formula & space group & method & remark & net magnetic moment [μB/formula unit] \\
\hline
ZrGeTe & P4/nmm & r²SCAN+rVV10 & - & 0.00 \\
Ba$_{3}$SrO$_{3}$ & Pm$\bar{3}$m & r2SCAN & - & 0.00 \\
Ba$_{2}$MgAlN$_{3}$ & P$\bar{1}$ & r2SCAN & - & 0.00 \\
LuThRh$_{6}$ & Fm$\bar{3}$m & PBEsol & - & 0.00 \\
Hf$_{2}$PbB & P6$_{3}$/mmc & r2SCAN & - & 0.00 \\
full-Heusler Fe$_{2}$MnSi & - & r2SCAN & - & 0.00 \\
TaSb$_{2}$ & C2/m & r2SCAN & - & 0.00 \\
LiClF2 & R-3m & r²SCAN+rVV10 & - & 0.00 \\
CuSc$_{5}$S$_{8}$ & F$\bar{4}$3m & r2SCAN & - & 0.00 \\
BiInO3 & P21/c & r²SCAN+rVV10 & - & 0.00 \\
Cu$_{8}$Cd$_{3}$AlSn$_{3}$MoSe$_{12}$S$_{4}$ & Pm & r2SCAN & - & 3.00 \\
Tl$_{2}$PtSe$_{2}$ & Cmmm & r²SCAN+rVV10 & - & 0.00 \\
NbMoO$_{5}$ & Amm2 & r2SCAN & another spin order may be lower & 0.91 \\
Na$_{2}$IrF$_{6}$ & P$\bar{3}$1m & PBEsol & other calculations of this phase find no net moment & 1.00 \\
ZrSnSe3 & Pnma & r2SCAN & - & 0.00 \\
CsHf$_{6}$O$_{2}$(CN$_{2}$)$_{3}$F$_{15}$ & Cm & r²SCANh & - & 0.00 \\
W$_{3}$P$_{2}$S$_{2}$ & R3m & r2SCAN & - & 0.00 \\
PbCu2O2 & C2/c & r²SCAN+rVV10 & - & 0.00 \\
CdHg2MnS4 & Cm & r2SCAN & not the ground state & 5.00 \\
YV$_{6}$Sn$_{6}$ & P6/mmm & r2SCAN & - & 0.00 \\
Sr$_{2}$Cu$_{2}$O$_{5}$ & P2/m & PBEsol & - & 0.00 \\
ZnTaO3F & P21 & r²SCAN+rVV10 & - & 0.00 \\
Co$_{3}$Ir & Pmm2 & r2SCAN & - & 5.81 \\
L12 Ni3Fe & Pm-3m & PBE & - & 4.80 \\